DFT results

At the AMSET without the carriers' screening of phonons (r²SCAN's bands fitted to HSE06's, with spin-orbit coupling) level, YNiSb in F-43m shows a polar optical phonon (POP) fraction of intrinsic electron scattering at 600 K of 92 %, an AMSET n-type PF_best/PF_worst at 600 K and the optimal doping for the best axis of 1.0, a maximum n-type power factor along the best axis at 600 K (AMSET) of 131.1 μW/(cm K²), an electrical conductivity σ calculated with AMSET for 10¹⁹ cm⁻³ electron doping at 600 K of 143 S/cm and an AMSET carrier mobility at an n-type doping level of 10¹⁹ cm⁻³ and T = 600 K of 84 cm²/Vs.

According to AMSET without the carriers' screening of phonons (r²SCAN's bands fitted to HSE06's, with spin-orbit coupling), orthorhombic HgCd2Se2S in Cmc2_1 has a polar optical phonon (POP) fraction of intrinsic electron scattering at 600 K of 96 %, an AMSET n-type PF_best/PF_worst at 600 K and the optimal doping for the best axis of 1.1, a maximum n-type power factor along the best axis at 600 K (AMSET) of 3.6 μW/(cm K²), an electrical conductivity σ calculated with AMSET for 10¹⁹ cm⁻³ electron doping at 600 K of 198 S/cm and an AMSET carrier mobility at an n-type doping level of 10¹⁹ cm⁻³ and T = 600 K of 124 cm²/Vs.